We ran r2SCAN meta-GGA on ThSn2 (Cmcm) and found that its bulk modulus is 76 GPa.